DFT results

rigid-ion Morse (force field) predicts that orthorhombic Al5LiO8 (#53) has a unit cell volume of 239.7 Å³ and a number of atoms in the cell of 28.
PET-OMAD-S (machine-learned potential) predicts that HfTe4 (P4/mcc) has a unit cell volume of 306.9 Å³ and a number of atoms in the cell of 10.
PBE predicts that tetragonal PtFeMn2 (#123) has a unit cell volume of 52.32 Å³ and a number of formula units Z of 1.
r2SCAN gives orthorhombic Ni2Mg2H (#64) a unit cell volume (20 atoms) of 230.8 Å³.
HSE06 predicts that InGa2AlS6 (C2/c) has a unit cell volume of 815.0 Å³ and a number of atoms in the cell of 40.
LDA gives tetragonal TiZrPb2O6 (#87) a unit cell volume (20 atoms) of 252.4 Å³.
PBEsol gives Sr2ZrMnO6 (Fm-3m) (remark: not the ground state) a unit cell volume (40 atoms) of 488.1 Å³ and a volume per atom of 12.20 Å³.
r2SCAN predicts that rhombohedral Ga4Pt4Mg (#166) has a unit cell volume (hexagonal axes, Z = 3) of 432.0 Å³.
PBE predicts that PdNiGe2 (Pmn21) has a unit cell volume of 123.3 Å³, a number of formula units Z of 2 and a volume per atom of 15.41 Å³.
LDA gives GeSi3 (I-42d) a unit cell volume of 325.2 Å³, a number of formula units Z of 4 and a volume per atom of 20.32 Å³.
r2SCAN gives rhombohedral MnV3 (#166) a unit cell volume (hexagonal axes) of 155.5 Å³, a number of formula units Z of 3 and a volume per atom of 12.96 Å³.
PBEsol gives Cu3Au-type Pt3Mg a unit cell volume of 59.76 Å³ and a number of formula units Z of 1.
PBEsol gives monoclinic SnHgCuAgSe4 (#5) a unit cell volume of 412.1 Å³ and a number of atoms in the cell of 16.
r2SCAN predicts that In6Ga2PNAs6 (P1) has a unit cell volume (Z = 1) of 397.1 Å³.
SevenNet-0 (machine-learned potential) gives CaLaN (P4/nmm) (remark: doubtful: it relaxed to a cell whose proportions differ from the given one's by over 8%) a unit cell volume of 184.2 Å³ and a number of formula units Z of 2.
r2SCAN gives Cr7C3 (Pnma) a unit cell volume of 376.0 Å³ and a number of atoms in the cell of 40.
PBEsol predicts that triclinic CuGd3O6 (#2) has a unit cell volume of 261.8 Å³ and a number of formula units Z of 2.
r2SCAN gives rhombohedral PdSr2Se (#166) a unit cell volume (hexagonal axes, Z = 3) of 366.6 Å³.
PBE gives B2 GaCo (#221) a unit cell volume of 24.15 Å³ and a number of atoms in the cell of 2.
r2SCAN gives tetragonal InCuCl4 (#82) a unit cell volume of 323.7 Å³, a number of formula units Z of 2 and a volume per atom of 26.98 Å³.
MACE-MPA-0 (machine-learned potential) predicts that spinel ZnIn2O4 has a unit cell volume (56 atoms) of 740.2 Å³.
r2SCAN gives rhombohedral Re2CrNiPbBa3O12 (#160) a unit cell volume (hexagonal axes) of 764.4 Å³ and a number of atoms in the cell of 60.
LDA gives orthorhombic GaInAsSb (#17) a unit cell volume (8 atoms) of 219.9 Å³.
PET-OMAD-S (machine-learned potential) predicts that orthorhombic InSc3N4 (#47) has a unit cell volume of 92.02 Å³ and a number of formula units Z of 1.